DFT results

Q: What does r²SCAN give for YZrIn2 (space group Cmmm)?
A: The net moment is 0.00 μB/atom.

Q: What does r²SCAN give for Ba₂RuAlO₆ (space group Fm-3m) (remark: not the ground state)?
A: The lowest optical phonon at the zone centre (negative if imaginary) is 141.8 cm⁻¹.

Task: estimate the r2SCAN+rVV10 result for AuAs₃Te₄ (space group I4/mmm).
Answer: unscreened plasma energy of free electrons 8.80 eV, least unscreened plasma energy over polarisations 6.82 eV, lowest plasmon 18.13 eV, plasmonic quality −ε1/ε2 at 633 nm 2.2, sunlight absorbed by an opaque piece 10 % and daylight through a 10 nm film 16 %

Q: What does r2SCAN + SOC give for Mn2InGaO6 (space group R3)?
A: The spin magnetisation is 0.87 T.

Q: What does AM05 give for CsK2InCl6 (space group R3) (-1% biaxial strain in the (0001) plane)?
A: The calculated band gap is 3.79 eV.

Task: estimate the r2SCAN+rVV10 shifted to the HSE06 gap result for WSe₂ (space group P-6m2).
Answer: calculated onset above band gap 0.12 eV, onset of direct absorption at 10 per μm 2.09 eV and efficiency of an ideal solar cell 0.5 μm thick by direct absorption 20.9 %

Q: What does r2SCAN+rVV10 give for a TaSe₂ contact to 1L-MoSe₂?
A: The unrelaxed work of separation is 0.311 J/m², the spacing is 3.42 Å, the work function of the contact is 5.61 eV and the change of vacuum level on adding the sheet is -0.205 eV.

Task: estimate the r2SCAN + SOC result for CaBiCuS₃ (space group P2₁/m) (remark: The undoped crystal's own electrons and holes change the coefficient by 10 μV/K or more up to 10¹⁹ per cm³ at 600 K and up to 10²⁰ at 900 K, and the second set's often at heavier doping and lower temperature too. Those values, of which some even have their sign reversed, hang on the gap, and on giving electrons and holes the same relaxation time. r2SCAN usually makes a gap too narrow. HSE06 gives these bands a gap of 1.22 eV).
Answer: undoped Seebeck coefficient (best conducting, 300 K) -157 μV/K, undoped Seebeck coefficient (best conducting, 600 K) -42 μV/K, undoped Seebeck coefficient (best conducting, 900 K) -4 μV/K, undoped Seebeck coefficient (second, 300 K) -1070 μV/K, undoped Seebeck coefficient (second, 600 K) -586 μV/K and undoped Seebeck coefficient (second, 900 K) -430 μV/K

Q: What does r²SCAN give for CaScHfIr₂ (space group I-4m2)?
A: The mean Bader charge (Ca) is 1.42 e, the mean Bader charge (Sc) is 1.49 e, the mean Bader charge (Hf) is 1.41 e and the mean Bader charge (Ir) is -2.16 e.

Q: What does HSE give for Rb₂AuBi (space group Cmcm)?
A: The calculated least direct gap is 1.49 eV and the calculated band gap with spin-orbit coupling is 1.41 eV.

Task: estimate the r²SCAN result for DyCdGa (space group P-62m).
Answer: shear modulus 55.1 GPa, Young's modulus 133 GPa, Poisson ratio 0.21, density 8.75 g/cm³, hydrostatic bulk modulus 76.6 GPa and universal anisotropy index 0.16

Q: What does r²SCAN give for Y2Ni3PtGe4 (space group P-4m2)?
A: The plasma frequency is 4.75 eV, the rms Fermi velocity is 5.84 ×10⁵ m/s, the resistivity times mean free path is 13.5 ×10⁻¹⁶ Ω m², the lowest plasma frequency is 4.17 eV, the highest plasma frequency is 5.02 eV and the resistivity times mean free path along best axis is 11.8 ×10⁻¹⁶ Ω m².

Q: What does r2SCAN+D4 give for a neutral Mg vacancy (site 1 of 2) in Mg2Cd3ZnSe6 (space group Cm) (36-atom cell) (remark: doubtful: the moment doesn't fit the electron count, so bands are partly filled on this k-mesh)?
A: The calculated widest gap near the Fermi level is 1.737 eV and the calculated gap between filled and empty levels is 0.000 eV.

Q: What does r²SCAN give for HfPt₆Sn (space group P4/mmm)?
A: The field gradient's asymmetry (Hf) is 0.00, the field gradient Vzz (Sn) is 2.38 ×10²¹ V/m² and the field gradient's asymmetry (Sn) is 0.00.

Q: What does r²SCAN give for Sr₄In₂N (space group I4₁/amd)?
A: The colour CIELAB (L*) is 74, the colour CIELAB (a*) is 4, the colour CIELAB (b*) is -2 and the colour CIELAB (C*) is 4.

Q: What does r2SCAN+rVV10 give for a SrSe(100)/HgCdTe₂(001) [zincblende (100)] junction?
A: The work of separation is 0.494 J/m², the shortest distance across is 2.94 Å and the interface dipole is -0.830 eV.

Task: estimate the r2SCAN+rVV10 shifted to the HSE06 gap result for Rb₂CdPuS₄ (space group P2/m).
Answer: calculated onset above band gap 0.20 eV, onset of direct absorption at 10 per μm 1.87 eV, direct absorption at 589 nm 6.5 per μm and efficiency of an ideal solar cell 0.5 μm thick by direct absorption 26.4 %

Q: What does r²SCAN give for Hf₃Cu₂Zn₄ (space group C2/m)?
A: The energy of formation is -0.22 eV/atom.

Q: What does r²SCAN give for TlCu₂O₄ (space group C2/c)?
A: The energy above hull is 0.0 meV/atom, the cohesive energy is 3.78 eV/atom, the density is 8.59 g/cm³ and the formation energy with spin-orbit coupling is -0.729 eV/atom.

Q: What does GGA-PBEsol give for YZrB₄ (space group P6/mmm) (superlattice with a 1 + 1 repeat)?
A: The density of states within about 0.4 eV of the Fermi level is 0.239 states/eV per atom, the shear modulus (Hill average) is 202.2 GPa, the Young's modulus (Hill average) is 458.1 GPa, the elastic constant C11 is 489.4 GPa, the elastic constant C12 is 45.79 GPa and the elastic constant C13 is 102.6 GPa.

Q: What does r²SCAN give for Na₂GeSiS₄ (space group Pmn2₁)?
A: The energy above hull is 64 meV/atom, the cohesive energy is 3.73 eV/atom and the density is 2.40 g/cm³.

Task: estimate the r²SCAN result for an isolated Si solute atom in ErCu₄Al₈ (space group I4/mmm) (remark: it replaces Al; with a chemical potential of -0.06 eV for the replaced atom).
Answer: heat of solution from its element 0.80 eV

Q: What does r²SCAN give for TaFePt2 (space group P4/mmm)?
A: The resistivity times mean free path along worst axis is 20.0 ×10⁻¹⁶ Ω m².

Task: estimate the r²SCAN result for PtSi (space group Cmcm).
Answer: electron phonon coupling lambda 0.45, three lowest branches share of lambda 50 %, superconducting temperature 0.52 K, superconducting temperature anisotropic 0.69 K, superconducting temperature by McMillan's formula 0.69 K and superconducting temperature by Allen and Dynes formula 0.70 K
Experiment gives PtSi (B31, Pnma) a superconducting temperature of 0.88 K.

Task: estimate the r2SCAN+rVV10 result for H₁₉N₁₈Si₆₃ glass (mass density 2.310 g cm⁻³) (remark: a learned potential made the glass).
Answer: electronic dielectric constant 10.5 and static dielectric constant 12.8

Q: What does r²SCAN give for NaIrIn₅(102) (space group P4/mmm)?
A: The work function is 3.80 eV.

Q: What does r²SCAN give for La₂MnN₂ (space group I4/mmm)?
A: The net moment is 0.00 μB/atom.

Q: What does GGA-PBEsol give for SnGeC₃Si (space group Cm)?
A: The calculated band gap is 0.00 eV.

Q: What does r²SCAN give for MnPd3Au (space group C2/c)?
A: The states at Fermi level with spin-orbit coupling is 0.37 per eV per atom.

Task: estimate the r²SCAN result for Ba₃Sn (space group P6₃/m).
Answer: electrons outside the atoms per formula unit 0.22

Task: estimate the r²SCAN result for ZrNb₂Mn₉ (space group R-3m).
Answer: net moment 0.00 μB/atom

Task: estimate the GGA-PBEsol result for TiCuB (space group Cmcm).
Answer: volume 10.6 Å³/atom